Computed values

r²SCAN predicts that Zr3Pd3Al2 (P6_3/mcm, #193) has a zz component of the Zr electric-field-gradient tensor in its principal axis system of -2.77 ×10²¹ V/m², a ηQ(Zr) of 0.28, a Zr quadrupolar coupling constant CQ (absolute value) of 11.8 MHz, a highest zero-field quadrupole resonance frequency of the Zr nuclei of 3.48 MHz, a zz component of the Pd electric-field-gradient tensor in its principal axis system of -1.88 ×10²¹ V/m² and a ηQ(Pd) of 0.58. r²SCAN predicts that HfTi2Ni3PdAs4 (Pm, #6) has an average atomic basin volume of hafnium from Bader analysis of 13.3 Å3, an average atomic basin volume of titanium from Bader analysis of 10.2 Å3, an average atomic basin volume of nickel from Bader analysis of 12.8 Å3, an average atomic basin volume of palladium from Bader analysis of 17.7 Å3 and an average atomic basin volume of arsenic from Bader analysis of 20.0 Å3. r²SCAN predicts that NbS (P4/nmm) has a formation energy of -0.92 eV per atom. r2SCAN+rVV10 predicts that Li2PuSnBr8 (P-1, #2) has a computed bandgap of 0.30 eV. r2SCAN+rVV10 predicts that FrLiHgPo2 (Cmme, #67) has a formation energy relative to the convex hull of 0.0 meV per atom, a density of 7.31 g/cm^3 and a formation energy E_f calculated with spin–orbit coupling (SOC) of -0.665 eV per atom. r2SCAN with spin–orbit coupling gives electrons in Hg2SnSe4 (I-4) (remark: The undoped crystal's own electrons and holes change the coefficient by 10 μV/K or more up to 10¹⁸ per cm³ at 900 K, and the second set's often at heavier doping and lower temperature too. Those values hang on the gap, and on giving electrons and holes the same relaxation time. r2SCAN usually makes a gap too narrow. HSE06 gives these bands a gap of 0.91 eV) a maximum S²σ/τ at 300 K of 1.1 ×10¹⁰ W/(m K² s), a maximum S²σ/τ at 600 K of 2.9 ×10¹⁰ W/(m K² s) and a maximum S²σ/τ at 900 K of 5.4 ×10¹⁰ W/(m K² s). r2SCAN+U gives La2MnFeO6 (C2/m) a lanthanum 5d occupation number per atom of 1.2, an occupied La 5d band centre relative to the VBM of -4.01 eV, a lanthanum 4f occupation number per atom of 0.2, an occupied La 4f band centre relative to the VBM of -3.15 eV, a manganese 3d occupation number per atom of 4.9 and an occupied Mn 3d band centre relative to the VBM of -4.09 eV. r²SCAN gives the MgGaAlSe4(101) surface (I-4, #82) (remark: may be polar) a surface energy γ of 0.50 J/m2.